First-principles data

HSE06 run on C20H18I2N2O6Pd (P-1) finished: computed bandgap energy = 2.93 eV
r²SCAN run on Ti₈NiAu₃ (#123) finished: computed bandgap energy = 0.00 eV
LDA run on VAl₅ (#182), (101̄0) surface, 12.6 Å film finished: computed bandgap energy = 0.00 eV
r²SCAN run on La₅Ag₂Au (#140) finished: computed bandgap energy = 0.00 eV
HSE06+D3(BJ) run on Bi₂Te₃ (#12) finished: computed bandgap energy = 0.54 eV; vs measured: Bi2Te3 (phase not stated): band gap = 0.13 eV (single crystal, 298 K, indirect, from absorption edge shape, optical transmission)
HISS run on ZnSiSO₂ (#26), at 4 GPa finished: computed bandgap energy = 3.34 eV
HSE06 run on Mg₂SbPO₆ (#63) finished: computed bandgap energy = 4.59 eV
PBEsol run on NaNiO₂ (#59), (0 1 0) surface, 6.8 Å film finished: computed bandgap energy = 0.15 eV
HSE06 run on AgC₂N₃ (#62), +1.5% biaxial strain in the (001) plane finished: computed bandgap energy = 4.88 eV
HSEsol run on Ag₃Al₇ (#12), (1 1 0) surface, 8.7 Å film finished: computed bandgap energy = 0.00 eV
LDA run on NbRuCo (#194) finished: computed bandgap energy = 0.00 eV
DD-RSH-CAM run on Ca4Te3O (Pm-3m) finished: computed bandgap energy = 2.79 eV
PBEsol run on MoAl4 (I4/m), (110) surface, 9.3 Å film finished: computed bandgap energy = 0.00 eV
LDA run on MnAlH6 (R-3) finished: computed bandgap energy = 0.00 eV
GW (G0W0 from HSE06) run on RbCdTlCl₆ (#149) finished: computed bandgap energy = 5.27 eV
HSE06 run on NaSc2NbO6 (R3) finished: computed bandgap energy = 5.39 eV
PBEsol run on HfNi₂Si₂ (#139), (1 0 0) surface, 7.4 Å film finished: computed bandgap energy = 0.00 eV
PBEsol+DMFT run on AuNi₄In (#187) finished: computed bandgap energy = 0.00 eV
HSEsol run on ZrTi₂GeO₈ (#8), at 10 GPa finished: computed bandgap energy = 4.05 eV
HSE06 run on Cs₃Sn₂Br₇ (#139) finished: computed bandgap energy = 1.30 eV
r²SCAN run on Ba3AgIO7 (Cmcm) finished: computed bandgap energy = 0.99 eV
HSE06 run on YAgCuIn (#216), on the lattice of ScAgCuIn finished: computed bandgap energy = 0.00 eV
HSE06 run on Cs₄ThMo₄O₁₆ (#13) finished: computed bandgap energy = 5.15 eV
HSE06 run on Ba₂PdH₂S₁₀O₃₄ (#2) finished: computed bandgap energy = 3.83 eV